Compound  Space group  Method  Result
cubic SnWO4  P213  r2SCANh  ε∞ 3.87; lowest Γ-point optical vibrational wavenumber 49 cm⁻¹; highest phonon frequency at Γ with the non-analytical term correction 992 cm⁻¹
rhombohedral LiRhF6  R-3  HSE06  ε∞ 2.78; index of refraction 1.67; Δn 0.004; reflectance R (hν < Eg) 0.063; high-frequency polarizability α∞ 8.53 Å³ per formula unit
Ba3Sr9Al4O16F4  P422  HSE06  ε∞ 3.17; index of refraction 1.78; Δn 0.016; reflectance R (hν < Eg) 0.079; high-frequency polarizability α∞ 52.9 Å³ per formula unit
hexagonal Te2Se  P63mc  r2SCAN and r2SCAN+rVV10  ε∞ 26.9; ionic contribution to the dielectric constant 104; index of refraction 5.19; Δn 1.505; reflectance R (hν < Eg) 0.458; high-frequency polarizability α∞ 19.6 Å³ per formula unit
orthorhombic LiInF4  Pbcn  r2SCAN  ε∞ 2.28; ionic contribution to the dielectric constant 5.59; index of refraction 1.51; Δn 0.006; reflectance R (hν < Eg) 0.041; high-frequency polarizability α∞ 4.95 Å³ per formula unit
hexagonal Y2AgAuO4  P-6m2  r2SCAN  ε∞ 4.87; ionic contribution to the dielectric constant 5.58; index of refraction 2.21; Δn 0.087; reflectance R (hν < Eg) 0.142; high-frequency polarizability α∞ 17.7 Å³ per formula unit
tetragonal La8O8Te3Se  P4/mmm  HSE06  ε∞ 5.73; index of refraction 2.39; Δn 0.179; reflectance R (hν < Eg) 0.169; high-frequency polarizability α∞ 64.3 Å³ per formula unit
tetragonal BaGa2Se4  I422  HSE06  ε∞ 5.40; index of refraction 2.32; Δn 0.259; reflectance R (hν < Eg) 0.159; high-frequency polarizability α∞ 28.3 Å³ per formula unit